Simulation summary

compound, space group, case, method, result
LaAuO2, R-3m, +1% biaxial strain in the (0001) plane, HSE, lowest optical phonon at the zone centre (negative if imaginary) 82.80 cm⁻¹
TaNa7O6, R3, -, GGA-PBEsol, lowest optical phonon at the zone centre (negative if imaginary) 71.14 cm⁻¹; mean electronic relative permittivity 3.333; long-wavelength refractive index (mean over directions) 1.826; birefringence (extraordinary less ordinary index) -0.023
BaZnO2 (barium zincate), Pnma, -, r²SCAN, hole mass (along b) 3.1 m_e; hole mass (along a) 3.1 m_e; hole mass (along c) 4.5 m_e
Nb2CrO6, C2/c, temp. 600 K, r2SCAN+U, lattice thermal conductivity 3.0 W/(m K); isotopically pure lattice thermal conductivity 3.0 W/(m K); lattice thermal conductivity in 100 nm grains 2.6 W/(m K); lattice thermal diffusivity 1.0 mm²/s; isochoric heat capacity 2.91 MJ/(m³ K); heat capacity weighted anharmonic linewidth percent of frequency 4.3
AlMnLiH6, P21/c, -, r²SCAN, quadrupole coupling size (Mn) 67.0 MHz; highest NQR line (Mn) 18.9 MHz; field gradient Vzz (Al) 3.47 ×10²¹ V/m²; field gradient's asymmetry (Al) 0.23; quadrupole coupling size (Al) 12.3 MHz; highest NQR line (Al) 3.65 MHz
Al2ZnHf2, C2/m, -, r²SCAN, states at Fermi level with spin-orbit coupling 0.52 per eV per atom; cohesive energy with spin-orbit coupling 4.52 eV/atom
Na2Ag2MnCl6, C2/m, -, r2SCAN+U+rVV10, mean electron effective mass 0.40 electron masses
ZrTa2B4, Immm, -, "the Boltzmann equation for a metal (r2SCAN, scaled by Ziman's formula, with PBEsol's spin-orbit correction)", "phonon-limited resistivity at 77 K by Ziman's formula in r2SCAN, with any correction for spin-orbit coupling 1.06 μΩ cm"
Cd4Te3S, Pmn21, -, r2SCAN+rVV10, mean Bader basin volume (Cd) 23.4 Å³; mean Bader basin volume (Te) 43.8 Å³; mean Bader basin volume (S) 30.6 Å³
PdMgP, P21/m, -, r²SCAN, reflectance (450 nm) 38 %; reflectance (550 nm) 29 %; reflectance (633 nm) 28 %; reflectance (650 nm) 30 %
Co4Mn3Ge, I4/mmm, -, r²SCAN, bulk modulus 206 GPa
Al5PtY, P4/mmm, -, r²SCAN, elastic constant (C11) 222 GPa; elastic constant (C12) 28.9 GPa; elastic constant (C13) 53.6 GPa; elastic constant (C33) 205 GPa; elastic constant (C44) 59.4 GPa; elastic constant (C66) 57.8 GPa
CuRhBa2, P63/mmc, -, r2SCAN+rVV10, shear modulus 6.2 GPa; Young's modulus 17.0 GPa; Poisson ratio 0.38; density 5.30 g/cm³; hydrostatic bulk modulus 20.1 GPa; universal anisotropy index 19
In5IBr4, C2/m, -, r2SCAN+rVV10, field gradient Vzz (I) -22.5 ×10²¹ V/m²; field gradient's asymmetry (I) 0.43; quadrupole coupling size (I) 375 MHz; highest NQR line (I) 109 MHz
Ti2OF5, P3221, -, r2SCAN+U shifted to the HSE06 gap, refractive index at 589 nm (across c) 1.97; refractive index at 589 nm (along c) 1.73
RbCeZn2Br8, R-3, -, r2SCAN+U, energy above hull 46 meV/atom; density 4.07 g/cm³